Simulation summary

Q: What does GFN1-xTB (tight binding) give for B5N4As [Imm2]?
A: The cell volume V is 145.1 Å³ and the number of formula units Z is 2.

Task: estimate the r2SCAN result for SmInO₃ [P6₃cm].
Answer: cell volume 439.8 Å³ and number of atoms in the cell 30

Q: What does r2SCAN give for Mg₄Co₇Sb₆ [Im-3m]?
A: The conventional cell volume is 559.0 Å³, the number of formula units Z is 2 and the volume per atom is 16.44 Å³.

Q: What does SevenNet-l3i5 (machine-learned potential) give for Mo₄Ir₃Pt [Fmm2]?
A: The unit cell volume is 484.7 Å³ and the number of formula units Z is 4.

Task: estimate the r2SCAN result for Ca₃Pb₃Bi₆Te₁₆ [R-3m].
Answer: volume of the unit cell (hexagonal axes) 2940 Å³ and number of atoms in the cell 84

Task: estimate the HISS result for Ca4Ru [Pm-3m].
Answer: volume of the conventional unit cell (5 atoms) 174.5 Å³

Q: What does rev-vdW-DF2 give for In₅Ga₃Se₇S [P3m1]?
A: The unit-cell volume is 442.4 Å³ and the number of formula units Z is 1.

Task: estimate the LDA result for calcium fluoride (CaF₂) [Fm-3m].
Answer: volume of the unit cell (Z = 4) 152.1 Å³

Task: estimate the PBEsol result for Ag₂TiN₂ [P-3m1].
Answer: unit cell volume 60.63 Å³ and number of formula units Z 1

Task: estimate the r²SCANh result for LuGa₁₅As₁₂P₄ [R3m].
Answer: unit cell volume (hexagonal axes, Z = 3) 2159 Å³

Q: What does LDA give for ullmannite-type IrBiS?
A: The unit cell volume (Z = 4) is 228.3 Å³ and the volume per atom is 19.02 Å³.

Task: estimate the PET-OMat-S (machine-learned potential) result for SnGe₂ [P3m1].
Answer: unit cell volume (Z = 2) 168.4 Å³

Q: What does HSE06 give for AgCuMnSiTe4 [I-4]?
A: The cell volume V (Z = 2) is 469.0 Å³.

Task: estimate the r²SCAN+rVV10 result for cerium(IV) silicate (CeSiO₄) [Cmcm].
Answer: cell volume V (Z = 4) 299.5 Å³ and volume per atom 12.48 Å³

Task: estimate the HSE06 result for PtLiZn [I4mm].
Answer: volume of the unit cell 80.41 Å³ and number of atoms in the cell 6

Q: What does r2SCAN give for InBP₂ [P-4m2]?
A: The cell volume is 142.7 Å³ and the number of atoms in the cell is 8.

Q: What does r2SCAN give for Ta₂Rh₅Al [Pbam]?
A: The unit cell volume (Z = 2) is 232.5 Å³.

Task: estimate the LDA result for CaOsFeP₂ [I-4m2].
Answer: cell volume 145.9 Å³ and number of formula units Z 2

Task: estimate the PBE0 result for ZnHfO3 [R-3].
Answer: volume of the unit cell (hexagonal axes) 348.3 Å³ and number of formula units Z 6

Q: What does r2SCAN give for YPtAl₂ [Cmcm]?
A: The unit-cell volume (Z = 4) is 304.3 Å³.

Q: What does PBEsol give for MgHfSiO₅ [Cc]?
A: The unit cell volume (Z = 4) is 390.0 Å³ and the volume per atom is 12.19 Å³.

Q: What does HSE06 give for MoSi2-type Ti2Pd [I4/mmm]?
A: The conventional cell volume (Z = 2) is 94.84 Å³.

Q: What does HSE06 give for spinel cobalt chromite [Fd-3m]?
A: The conventional cell volume is 577.9 Å³, the number of formula units Z is 8 and the volume per atom is 10.32 Å³.

Task: estimate the SevenNet-l3i5 (machine-learned potential) result for Zn5CdSnO8 [Immm].
Answer: unit-cell volume (30 atoms) 351.9 Å³

Task: estimate the r2SCAN result for La8Co3Ru [Cm].
Answer: cell volume V 790.6 Å³ and number of formula units Z 2

Q: What does r2SCAN give for KF [Fm-3m]?
A: The unit cell volume is 150.3 Å³, the number of formula units Z is 4 and the volume per atom is 18.79 Å³.

Q: What does PBEsol give for Ti₂Mo₃ [R-3m]?
A: The unit cell volume (hexagonal axes) is 230.0 Å³ and the number of formula units Z is 3.

Q: What does EAM (force field) give for AgCu₃ [Pmmm] (remark: doubtful: it relaxed to a cell whose proportions differ from the given one's by over 8%)?
A: The unit-cell volume is 54.69 Å³ and the number of formula units Z is 1.

Task: estimate the PBEsol result for Ti₂CoAl₈ [P4/mmm].
Answer: cell volume (11 atoms) 166.6 Å³

Q: What does optB86b-vdW give for CsHoZnTe₃ [Cmcm]?
A: The unit-cell volume is 841.7 Å³ and the number of formula units Z is 4.

Task: estimate the HSE06 result for La₂OSe₂ [Cmc2₁].
Answer: unit-cell volume (20 atoms) 513.3 Å³

Task: estimate the r2SCAN result for LiBa₂UO₄N [P4/mmm].
Answer: cell volume V (9 atoms) 147.2 Å³ and volume per atom 16.36 Å³